With PBEsol+SOC, we obtain for CsI$_{2}$Li (P4/nmm) a unit cell volume of 318.4 Å³ and a number of formula units Z of 2.
Calculations on ordered Zn$_{0.25}$Cd$_{0.75}$O$_{2}$ (R$\bar{3}$) with DFT-PBEsol yield a unit cell volume (hexagonal axes) of 418.6 Å³, a number of atoms in the cell of 36 and a volume per atom of 11.63 Å³.
Calculations on bct silicon (I4/mmm) with Tersoff (force field) yield a cell volume V (8 atoms) of 170.3 Å³.
Calculations on Ca$_{7}$Ge$_{6}$Zn$_{4}$ (Cmmm) with DFT-r2SCAN yield a unit-cell volume (34 atoms) of 799.3 Å³.
Calculations on ordered WS$_{1.2}$Se$_{0.8}$ (Cm) with rVV10 yield a unit cell volume (30 atoms) of 592.9 Å³.
With rSCAN, we obtain for zinc-blende hafnium carbide (F$\bar{4}$3m) a unit cell volume (Z = 4) of 127.0 Å³.
Calculations on O$_{6}$Si$_{2}$Sn (C2) with rev-vdW-DF2 yield a unit cell volume of 248.1 Å³ and a number of formula units Z of 2.
With DFT-PBEsol, we obtain for Sr2ZrSnO6 (Pmm2) a conventional cell volume of 137.6 Å³ and a number of formula units Z of 1.
Calculations on zinc-blende manganese mononitride with DFT-PBEsol yield a unit-cell volume of 74.42 Å³ and a number of atoms in the cell of 8.
Calculations on C$_{3}$Nb$_{2}$Zr$_{2}$ (C2/m) with DFT-PBEsol yield a conventional cell volume (Z = 2) of 187.7 Å³.
With DFT-r2SCAN, we obtain for CrCu$_{6}$O$_{8}$ (Fm$\bar{3}$m) a unit cell volume of 729.0 Å³, a number of atoms in the cell of 60 and a volume per atom of 12.15 Å³.
Calculations on gallium germanium telluride (R$\bar{3}$m) with DFT-r2SCAN yield a unit cell volume (hexagonal axes) of 516.6 Å³ and a number of atoms in the cell of 18.
Calculations on NbW (Fd-3m) with DFT (LDA) yield a unit-cell volume of 259.8 Å³ and a number of formula units Z of 8.
Calculations on BILi$_{4}$N$_{2}$ (I4$_{1}$/amd) with DFT-r2SCAN yield a volume of the unit cell of 543.7 Å³ and a number of formula units Z of 4.
Calculations on PtRhScTi (F$\bar{4}$3m) with DFT-r2SCAN yield a unit cell volume of 259.0 Å³ and a number of atoms in the cell of 16.
Calculations on Ga$_{4}$HoTi$_{2}$ (I4/mmm) with DFT-r2SCAN yield a conventional cell volume of 245.4 Å³ and a number of atoms in the cell of 14.
With DFT-PBEsol, we obtain for trinickel phosphide (P6$_{3}$/mmc) a volume of the conventional unit cell (8 atoms) of 82.20 Å³.
Calculations on La3Si2 (P4/mbm) with MACE-MPA-0 (a learned potential that was trained on PBE), at its own relaxed structure and not DFT's yield a unit-cell volume (Z = 2) of 277.5 Å³.
With DFT-r2SCAN, we obtain for HfN$_{4}$W$_{2}$ (Pnnm) a unit cell volume of 158.1 Å³ and a number of atoms in the cell of 14.
Calculations on CuMnNi (Imm2) with DFT-r2SCAN yield a unit cell volume (6 atoms) of 71.16 Å³.
Calculations on CoCrF$_{6}$ (R$\bar{3}$) with DFT-PBEsol yield a conventional cell volume (hexagonal axes) of 276.9 Å³, a number of formula units Z of 3 and a volume per atom of 11.54 Å³.
Calculations on HfKLaO$_{6}$Ti (F$\bar{4}$3m) with DFT-PBEsol yield a cell volume (40 atoms) of 505.9 Å³ and a volume per atom of 12.65 Å³.
With DFT-r2SCAN, we obtain for HgCdTe2 (R3m) a unit cell volume (hexagonal axes, 12 atoms) of 425.6 Å³.
With DFT-r2SCAN, we obtain for S$_{2}$Sc$_{2}$Se (Immm) a cell volume (10 atoms) of 228.1 Å³.